DFT results

- orthorhombic Sc3Rh2Si3 (space group #63): r²SCAN, harmonic band-edge frequency ratio f_upper/f_lower of the first phononic bandgap calculated with r2SCAN (1 if no gap exists) 1.11, zero-point energy (r2SCAN) 42.6 meV/atom, entropy of lattice vibrations at 298 K at the r2SCAN level 208.8 J/(mol K)
- monoclinic YAlB2O6 (space group #15): r²SCAN, harmonic band-edge frequency ratio f_upper/f_lower of the first phononic bandgap calculated with r2SCAN (1 if no gap exists) 1, zero-point energy (r2SCAN) 102.7 meV/atom, entropy of lattice vibrations at 298 K at the r2SCAN level 107 J/(mol K)
- Pr7Ni8AlBi8 (space group F-43m): r²SCAN, harmonic band-edge frequency ratio f_upper/f_lower of the first phononic bandgap calculated with r2SCAN (1 if no gap exists) 1.27, zero-point energy (r2SCAN) 21.8 meV/atom, entropy of lattice vibrations at 298 K at the r2SCAN level 1001 J/(mol K)
- monoclinic ZrSi2O6 (space group #15): r²SCAN, harmonic band-edge frequency ratio f_upper/f_lower of the first phononic bandgap calculated with r2SCAN (1 if no gap exists) 1.03, zero-point energy (r2SCAN) 92.8 meV/atom, entropy of lattice vibrations at 298 K at the r2SCAN level 133.2 J/(mol K)
- hexagonal SrIr3B2 (space group #191): r²SCAN, harmonic band-edge frequency ratio f_upper/f_lower of the first phononic bandgap calculated with r2SCAN (1 if no gap exists) 1.61, zero-point energy (r2SCAN) 48.6 meV/atom, entropy of lattice vibrations at 298 K at the r2SCAN level 163.8 J/(mol K)
- zinc-blende AlP: r²SCAN, harmonic band-edge frequency ratio f_upper/f_lower of the first phononic bandgap calculated with r2SCAN (1 if no gap exists) 1, zero-point energy (r2SCAN) 57.4 meV/atom, entropy of lattice vibrations at 298 K at the r2SCAN level 40.6 J/(mol K); vs lab value: standard entropy = 47.3 J/(mol K) (zincblende, 298.15 K)
- orthorhombic NbPO5 (space group #20): r²SCAN, harmonic band-edge frequency ratio f_upper/f_lower of the first phononic bandgap calculated with r2SCAN (1 if no gap exists) 1.06, zero-point energy (r2SCAN) 92.1 meV/atom, entropy of lattice vibrations at 298 K at the r2SCAN level 93.8 J/(mol K)
- Pd5Cd2Tl (space group I4/mmm): r²SCAN, harmonic band-edge frequency ratio f_upper/f_lower of the first phononic bandgap calculated with r2SCAN (1 if no gap exists) 1, zero-point energy (r2SCAN) 21.7 meV/atom, entropy of lattice vibrations at 298 K at the r2SCAN level 330.4 J/(mol K)
- hexagonal SrGa2 (space group #191): r²SCAN, harmonic band-edge frequency ratio f_upper/f_lower of the first phononic bandgap calculated with r2SCAN (1 if no gap exists) 1, zero-point energy (r2SCAN) 23.2 meV/atom, entropy of lattice vibrations at 298 K at the r2SCAN level 120.3 J/(mol K)
- Cd2Ge2As3N (space group C2): r²SCAN, harmonic band-edge frequency ratio f_upper/f_lower of the first phononic bandgap calculated with r2SCAN (1 if no gap exists) 1.03, zero-point energy (r2SCAN) 37.2 meV/atom, entropy of lattice vibrations at 298 K at the r2SCAN level 267.2 J/(mol K)
- perovskite KZnF3 (space group Pm-3m), element: F: r²SCAN, harmonic band-edge frequency ratio f_upper/f_lower of the first phononic bandgap calculated with r2SCAN (1 if no gap exists) 1.06, zero-point energy (r2SCAN) 39.9 meV/atom, entropy of lattice vibrations at 298 K at the r2SCAN level 144.5 J/(mol K), average F-projected phonon frequency (r2SCAN) 248.3 1/cm, average force constant of the F atoms from the r2SCAN meta-GGA 88 N/m, 1D u_rms(F) at 0 K (r2SCAN) 0.069 angstrom
- hexagonal CaAl9TiO15(BO3) (space group #176), element: Ca: r²SCAN, harmonic band-edge frequency ratio f_upper/f_lower of the first phononic bandgap calculated with r2SCAN (1 if no gap exists) 1.16, zero-point energy (r2SCAN) 92.3 meV/atom, entropy of lattice vibrations at 298 K at the r2SCAN level 354 J/(mol K), calcium phonon band centre ωav (r2SCAN) 191 1/cm, average force constant of the Ca atoms from the r2SCAN meta-GGA 124 N/m
- cubic La3Sn (space group #221): r²SCAN, harmonic band-edge frequency ratio f_upper/f_lower of the first phononic bandgap calculated with r2SCAN (1 if no gap exists) 1, zero-point energy (r2SCAN) 13.4 meV/atom, entropy of lattice vibrations at 298 K at the r2SCAN level 210.4 J/(mol K)
- trigonal GaGeO3 (space group #162): r²SCAN, harmonic band-edge frequency ratio f_upper/f_lower of the first phononic bandgap calculated with r2SCAN (1 if no gap exists) 1.17, zero-point energy (r2SCAN) 73.5 meV/atom, entropy of lattice vibrations at 298 K at the r2SCAN level 84.0 J/(mol K)
- Rb2SiS3 (space group C2/m), element: Si: r²SCAN, harmonic band-edge frequency ratio f_upper/f_lower of the first phononic bandgap calculated with r2SCAN (1 if no gap exists) 1.15, zero-point energy (r2SCAN) 36.6 meV/atom, entropy of lattice vibrations at 298 K at the r2SCAN level 220.8 J/(mol K), silicon phonon band centre ωav (r2SCAN) 387 1/cm, average force constant of the Si atoms from the r2SCAN meta-GGA 307 N/m, 1D u_rms(Si) at 0 K (r2SCAN) 0.0532 angstrom
- monoclinic B4C (space group #8): r²SCAN, harmonic band-edge frequency ratio f_upper/f_lower of the first phononic bandgap calculated with r2SCAN (1 if no gap exists) 1.06, zero-point energy (r2SCAN) 139.6 meV/atom, entropy of lattice vibrations at 298 K at the r2SCAN level 25.5 J/(mol K); vs lab value: B4C (R-3m): standard entropy = 27.11 J/(mol K) (298.15 K)
- rutile SnO2 (space group P42/mnm): r²SCAN, harmonic band-edge frequency ratio f_upper/f_lower of the first phononic bandgap calculated with r2SCAN (1 if no gap exists) 1.2, zero-point energy (r2SCAN) 71.6 meV/atom, entropy of lattice vibrations at 298 K at the r2SCAN level 52.8 J/(mol K); vs lab value: standard entropy = 49.04 J/(mol K) (298.15 K)
- orthorhombic ZrGaSi (space group #63): r²SCAN, harmonic band-edge frequency ratio f_upper/f_lower of the first phononic bandgap calculated with r2SCAN (1 if no gap exists) 1.03, zero-point energy (r2SCAN) 38.1 meV/atom, entropy of lattice vibrations at 298 K at the r2SCAN level 87.6 J/(mol K)
- tetragonal Mg2HgZnS4 (space group #121), element: Zn: r²SCAN, harmonic band-edge frequency ratio f_upper/f_lower of the first phononic bandgap calculated with r2SCAN (1 if no gap exists) 1.03, zero-point energy (r2SCAN) 39.9 meV/atom, entropy of lattice vibrations at 298 K at the r2SCAN level 245.6 J/(mol K), zinc phonon band centre ωav (r2SCAN) 145 1/cm, average force constant of the Zn atoms from the r2SCAN meta-GGA 106 N/m, 1D u_rms(Zn) at 0 K (r2SCAN) 0.0489 angstrom
- tetragonal HfVSi (space group #129): r²SCAN, harmonic band-edge frequency ratio f_upper/f_lower of the first phononic bandgap calculated with r2SCAN (1 if no gap exists) 1.08, zero-point energy (r2SCAN) 45.6 meV/atom, entropy of lattice vibrations at 298 K at the r2SCAN level 76.2 J/(mol K)
- rhombohedral CoSc3O6 (space group #148): r²SCAN, harmonic band-edge frequency ratio f_upper/f_lower of the first phononic bandgap calculated with r2SCAN (1 if no gap exists) 1, zero-point energy (r2SCAN) 73.7 meV/atom, entropy of lattice vibrations at 298 K at the r2SCAN level 149 J/(mol K)
- YNb2N4 (space group Cmcm): r²SCAN, harmonic band-edge frequency ratio f_upper/f_lower of the first phononic bandgap calculated with r2SCAN (1 if no gap exists) 1.02, zero-point energy (r2SCAN) 66.7 meV/atom, entropy of lattice vibrations at 298 K at the r2SCAN level 135.8 J/(mol K)
- cubic Sc16PtCu32Ga15 (space group #229): r²SCAN, harmonic band-edge frequency ratio f_upper/f_lower of the first phononic bandgap calculated with r2SCAN (1 if no gap exists) 1.29, zero-point energy (r2SCAN) 28.9 meV/atom, entropy of lattice vibrations at 298 K at the r2SCAN level 2285 J/(mol K)
- orthorhombic BeGaON (space group #29): r²SCAN, harmonic band-edge frequency ratio f_upper/f_lower of the first phononic bandgap calculated with r2SCAN (1 if no gap exists) 1, zero-point energy (r2SCAN) 92.2 meV/atom, entropy of lattice vibrations at 298 K at the r2SCAN level 48.4 J/(mol K)